First-principles data

Crystal	Space group	Method	Remark	Magnetic moment [μB/formula unit]
Al4B6O15	R3	r²SCAN0	-	0.00
ScCo6InN2	P4/mmm, no. 123	r²SCAN	another spin order may be lower	6.8
HoCCl6	P-1	r²SCAN+rVV10	4f moments left out	0.00
NaInO2	R-3m, no. 166	HSE	-	0.00
FeSbTe	P21/c	r²SCAN+rVV10	-	0.00
Eu3Pd4As4	Pmmm, no. 47	PBE+U	other calculations of this phase find no net moment	20.99
Sm5Pt2In	I4/mcm, no. 140	r²SCAN	4f moments left out	0.60
stannite-type Cu2MnSnS4	-	GGA-PBEsol	other calculations of this phase find no net moment	4.84